DFT results

1. Ta2Ru3Ge [No. 123]: r2SCAN meta-GGA density of states at the Fermi energy 0.61 per eV per atom
2. MgMn3Pd12 [No. 123]: r2SCAN meta-GGA density of states at the Fermi energy 0.86 per eV per atom